Calculated properties

Ba2Sn (Pnma) was studied in DFT (PBE), where its cell volume (Z = 4) equals 535.0 Å³. Sb2RuFeO6 (R3) was studied in DFT (PBEsol), where its cell volume (hexagonal axes) equals 362.4 Å³ and its number of atoms in the cell equals 30.